With r2SCAN+U, we obtain for tetragonal CoMg30O32Sr (P4/mmm) a hole effective mass along [001] of 0.60 m_0.
With r2SCAN+rVV10, we obtain for orthorhombic AgBr2Cs (Cmcm) a ΔE(VB1–VB2) of 0.00 eV.
Calculations on tetragonal Ba2MgSn7 (P-4m2) with r2SCAN yield a calculated density of 5.74 g/cm^3.
Calculations on orthorhombic B4PuTc (Pbam) with r2SCAN yield a computed energy band gap of 0.00 eV.
With r2SCAN+rVV10, we obtain for orthorhombic B2Li4O5 (Pca21) an E_form of -2.39 eV atom⁻¹.
Calculations on α-molybdenum disilicide with r2SCAN+rVV10 yield an energy of cohesion of 5.71 eV atom⁻¹.
With r2SCAN+rVV10, we obtain for the cubic YB6(111)/tetragonal NdOBr(001) interface (remark: this method failed a lab check: work of separation) a work of separation W_sep of 0.25 J/m2.
Calculations on Li7TaO6 (R3) (+1.2% uniaxial strain along [0001]) with PBEsol yield a minimum optical phonon frequency ω_min at the Γ point (imaginary modes negative) of 182.8 cm⁻¹, an average high-frequency dielectric constant of 3.481, an orientationally averaged refractive index in the long-wavelength limit of 1.866 and a birefringence (ne − no) of 0.054.
With r2SCAN, we obtain for trigonal IrO6SiSr (P312) a magnetization M of 0.00 μB per atom.
Calculations on Ti3AlC (Pm-3m) with RPA on RPBE's orbitals, for r2SCAN's lowest face yield a RPA surface energy of 2.17 J/m2.
With r2SCAN, we obtain for clathrate-I Au3Ba4Ge20 a Ba 5p orbital occupancy per atom of 6.0, a barium 5p band centre (filled states only, Fermi level at zero) of -14.30 eV, an Au 5d orbital occupancy per atom of 9.6, a gold 5d band centre (filled states only, Fermi level at zero) of -4.71 eV, a Ge 4s orbital occupancy per atom of 1.4 and a germanium 4s band centre (filled states only, Fermi level at zero) of -8.72 eV.
Calculations on triclinic Cu3Fe4O24P6 (P-1) with r2SCAN+U yield a mh* at 9° from [1−11] of 18 m_0 and a mh* at 8° from [111] of 35 m_0.
Calculations on orthorhombic BiMg5Sc6 (Cmmm) with r2SCAN yield a N(EF) of 0.75 per eV per atom.
Calculations on orthorhombic Au3Ca2Ga2 (Cmcm) with r2SCAN yield a reflectance (λ = 450 nm) of 51 %, a reflectance (λ = 550 nm) of 54 %, a reflectance (λ = 633 nm) of 59 % and a reflectance (λ = 650 nm) of 60 %.
Calculations on trigonal MgS6Zn5 (P3m1) with PBEsol yield a minimum optical phonon frequency ω_min at the Γ point (imaginary modes negative) of 37.07 cm⁻¹, a Tr(κL)/3 at 300 K of 21.16 W m⁻¹ K⁻¹, a lattice thermal conductivity perpendicular to the c axis at 300 K of 24.29 W m⁻¹ K⁻¹ and an average κL at 300 K (isotopically pure) of 22.49 W m⁻¹ K⁻¹.
With r2SCAN, we obtain for tetragonal strontium titanate (P4mm) a Ti 3d orbital occupancy per atom of 2.0, an occupied Ti 3d band center relative to the valence band maximum of -3.40 eV, an O 2p orbital occupancy per atom of 5.1 and an occupied O 2p band center relative to the valence band maximum of -2.32 eV.
Calculations on a missing Ga atom (VGa) in defect chalcopyrite zinc gallium selenide (Wyckoff site 2b, x = 0, y = 0, z = 0.5, growth conditions minimizing the defect formation energy) with r2SCAN with HSE06 band edges (remark: further charges may be stable) yield an E_form (EF at midgap) of 2.07 eV.
In experiments on EuCdGeS4 (Ama2), the band gap is 2.5 eV (orthorhombic). Calculations on EuCdGeS4 (Ama2) (on the r2SCAN structure) with r2SCAN+U, with Eu²⁺ and U = 5 eV yield a computed energy band gap of 2.13 eV.
Calculations on CaNiPN (P4/nmm) with HSE06 yield a computed energy band gap of 0.00 eV.
In experiments on unstrained TiO2 (anatase, I41/amd), the refractive index is 2.554 (at 589 nm). In experiments on unstrained TiO2 (rutile, P42/mnm), the electronic permittivity is 7.33 (low temperature). Calculations on titanium dioxide-B (+1% uniaxial strain parallel to [001]) with r2SCAN yield a minimum optical phonon frequency ω_min at the Γ point (imaginary modes negative) of 131.6 cm⁻¹, an average high-frequency dielectric constant of 5.521 and an orientationally averaged refractive index in the long-wavelength limit of 2.350.
With r2SCAN with spin–orbit coupling, we obtain for tetragonal CoCu4S4 (I-42m) a cobalt orbital moment m_orb for S ∥ a of 0.072 Bohr magnetons.
Calculations on the (110) surface of K-phase YSiO2N (C2/c) (ending in N over Si) with r2SCAN yield an E_surf of 1.55 J/m2.
With r2SCAN, we obtain for tetragonal CaHfRh4Si4 (P4/mmm) a ρλ along the worst axis of 39.7 ×10⁻¹⁶ Ω m².
Calculations on tetragonal Mn4N5Zn (I4/m) (compare: mixture) with RPBE yield a RPBE equilibrium volume of 9.54 Å3/atom, a formation energy computed using the RPBE functional of 0.006 eV atom⁻¹ and a highest RPBE on-site magnetic moment of 3.05 Bohr magnetons.
Calculations on the (101) surface of Sr2Ti2As2OF2 (I4/mmm) (ending in F over Sr, from the bulk band edges) with r2SCAN yield an E_vac − E_CBM of 2.07 eV.
With r2SCAN, we obtain for cubic Ca2H6Os (Fm-3m) a ∂Eg/∂p of 25.7 meV/GPa, a computed band-gap deformation potential dE_g/d ln V of -1.63 eV, a computed change in the smallest direct energy gap per unit volumetric strain of -1.66 eV and a bulk modulus −V(∂P/∂V) of 63.4 GPa.
Calculations on holes in Ag2ZnSiO4 (I-4) with r2SCAN with spin–orbit coupling (remark: The undoped crystal's own electrons and holes change the coefficient by 10 μV/K or more up to 10¹⁸ per cm³ at 600 K and up to 10¹⁹ at 900 K, and the second set's often at heavier doping and lower temperature too. Those values, of which some even have their sign reversed, hang on the gap, and on giving electrons and holes the same relaxation time. r2SCAN usually makes a gap too narrow. HSE06 gives these bands a gap of 2.06 eV) yield a Seebeck coefficient α for a doping density of 1e+18/cm³ at 300 K of 771 μV K⁻¹, a Seebeck coefficient α for a doping density of 1e+19/cm³ at 300 K of 573 μV K⁻¹, a Seebeck coefficient α for a doping density of 1e+20/cm³ at 300 K of 376 μV K⁻¹ and a Seebeck coefficient α for a doping density of 1e+21/cm³ at 300 K of 187 μV K⁻¹.
Calculations on monoclinic ordered GaSe0.5S0.5 (P2/m) (+1% [010] uniaxial strain, lateral dimensions fixed) with PBEsol yield a direction-averaged hole mass mh (harmonic mean) of 0.574 m_0, a strain energy of 0.486 meV per atom and a uniaxial stress (+ tensile, − compressive) of 0.959 GPa.
Calculations on the (114) surface of Mn2Fe3Al3 (Immm) with r2SCAN yield an E_surf of 1.73 J/m2.
Calculations on orthorhombic Al4Ni2Sc5 (Pbam) with r2SCAN yield an ε2^inter(3 eV) of 14 and an ε2^inter(5 eV) of 7.7.
With mBEEF, we obtain for trirutile O6Ta2V (biaxial ε∥ = -1%, (100) plane) (remark: not the ground state) a maximum local spin moment of 2.509 Bohr magnetons, a strain energy of 2.550 meV per atom and an average in-plane stress (tensile positive) of -2.987 GPa.
With r2SCAN+rVV10 and r2SCAN, we obtain for orthorhombic phosphenic fluoride (P212121) a stiffness matrix element C11 of 91.3 GPa, a stiffness matrix element C12 of 24.5 GPa, a stiffness matrix element C13 of 25.5 GPa, a stiffness matrix element C22 of 29.6 GPa, a stiffness matrix element C23 of 6.0 GPa and a stiffness matrix element C33 of 43.4 GPa.